DFT results

[r2SCAN + spin-orbit coupling] Ti2InC MAX phase, mobile electrons (remark: The undoped crystal's own electrons and holes change the coefficient by 10 μV/K or more up to 10²¹ per cm³ at 300 K, up to 10²¹ at 600 K and up to 10²¹ at 900 K, and the second set's often at heavier doping and lower temperature too. Those values, of which some even have their sign reversed, hang on the overlap, and on giving electrons and holes the same relaxation time. r2SCAN can close a real gap. HSE06 gives these bands no gap): Seebeck coefficient at 600 K (doping 1e+18 per cm³) = 13 μV/K, Seebeck coefficient at 600 K (doping 1e+19 per cm³) = 13 μV/K, Seebeck coefficient at 600 K (doping 1e+20 per cm³) = 13 μV/K, Seebeck coefficient at 600 K (doping 1e+21 per cm³) = 12 μV/K